Reported measurements

Mo0.274Re0.253Ru0.335Pd0.051Pt0.087 (P63/mmc, hcp) was studied experimentally, and its Sommerfeld coefficient equals 3.01 mJ/(mol K²).
ThNi3Al2 (polycrystal, Haucke compound) was studied experimentally, and its Sommerfeld coefficient equals 15 mJ/(mol K²).
Mn was studied experimentally, and its Sommerfeld coefficient equals 12.6 mJ/(mol K²).
CeRu2Si2 (I4/mmm, ThCr2Si2 type, low temperature) was studied experimentally, and its Sommerfeld coefficient equals 350 mJ/(mol K²).